According to DFT-HSE06, Am₄O₃Br₄ (space group Pmm2) has a computed energy gap of 0.00 eV.
At the QSGW level, B2NAs (space group P-4m2) (at 2.5 GPa) shows a computed energy gap of 1.00 eV.
According to DFT-HSE06, P₂TeO₇ (space group P-1) has a computed energy gap of 5.51 eV.
At the DFT-PBEsol level, SrMg₂P₂O₈ (space group R-3) (fixed BaMg₂P₂O₈ cell) shows a computed energy gap of 5.12 eV.
According to DFT-r2SCAN, manganese orthosilicate (space group Fddd) has a computed energy gap of 2.13 eV.
At the HISS+SOC level, a two-dimensional (2D) nanosheet of TlCl₂Br (space group Cm) (1-layer) shows a computed energy gap of 3.60 eV.
According to DFT-PBEsol, TaRh (001) (space group P2/m) (slab thickness = 11.3 Å) has a computed energy gap of 0.00 eV. Experiment gives bulk TaRh (phase not stated) a band gap of 0 eV (a metal, no gap).
According to DFT-HSE06, V₇Ru (space group I4/mmm) has a computed energy gap of 0.00 eV.
At the r2SCAN+D4 level, SrCaBi₄O₈ (space group Cm) ((100) biaxial strain, ε = +1.2%) shows a computed energy gap of 3.07 eV.
At the DFT-HSE06 level, HfSe₂Cl₂ (space group C2/m) shows a computed energy gap of 1.59 eV.
At the DFT-HSE06 level, TiZr6Bi (space group R-3) shows a computed energy gap of 0.00 eV.
According to DFT-r2SCAN, Sc₅Co₄Ag (space group P4/mmm) (nonmagnetic calculation) has a computed energy gap of 0.00 eV.
According to DFT-r2SCAN, Zr₃Nb₂Sn₂Si (space group P6₃/mmc) has a computed energy gap of 0.00 eV.
At the DFT-HSE06 level, Co₃RhPd (space group Cmcm) shows a computed energy gap of 0.00 eV.
At the DFT-PBE level, Ba2YbTaO6 (space group Fm-3m) shows a computed energy gap of 0.00 eV.
According to DFT-HSE06, Cu₂SiTe₂Se (space group Cmc2₁) has a computed energy gap of 1.01 eV.
According to DFT-HSE06, Ba₂FePbF₆ (space group P4/mmm) has a computed energy gap of 0.00 eV.
At the DFT-HSE06 level, TiRh2Al5 (space group Cm) (+1.6% uniaxial strain along [001], other dimensions held) shows a computed energy gap of 0.00 eV.
According to vdW-DF2, Mg₆ZrO₈ (space group Fm-3m) has a computed energy gap of 4.25 eV.
According to r2SCAN+rVV10, KPCl₆ (space group F-43m) has a computed energy gap of 1.44 eV.
According to DFT-r2SCAN, Cu6Ga6Sn (space group Immm) has a computed energy gap of 0.00 eV.
According to DFT-r2SCAN, Sr₃GeO₅ (space group I4cm) has a computed energy gap of 3.48 eV.
According to AM05, KSePS (space group Cc) (fixed KSeAsS cell) has a computed energy gap of 1.62 eV.
At the DD-r2SCANH with spin-orbit coupling level, calcium zirconium sulfide (space group R-3) shows a computed energy gap of 3.29 eV.
At the HSE06+D3 level, AgCuHgGeTe₄ (space group I-4) shows a computed energy gap of 0.41 eV.
At the DFT-HSE06 level, CsPdHBr₆ (space group P-1) shows a computed energy gap of 1.33 eV.
At the mBJ level, lanthanum lutetium oxide (space group P3m1) ((11-20) biaxial strain, ε = -0.8%) shows a computed energy gap of 4.87 eV. Measurements on unstrained LaLuO3 (perovskite, Pnma) find an optical gap of 5.6 eV.
According to DFT (LDA), BaGa2Se4 (space group Cccm) (+2.25% biaxial strain in the (010) plane, other dimensions held) has a computed energy gap of 1.76 eV.
At the r2SCAN+D4 level, ZnC5PO3NH6Cl2 (space group P21/c) shows a computed energy gap of 3.30 eV.
According to DFT-HSE06, Hf2Ni3CuAl2 (space group P3m1) (at 3 GPa) has a computed energy gap of 0.00 eV.
According to DFT-PBEsol, Sr₂AgAuNi₂Si₄ (space group C222) has a computed energy gap of 0.00 eV.
At the DFT-r2SCAN level, WMnIr2 (space group Pmm2) shows a computed energy gap of 0.00 eV.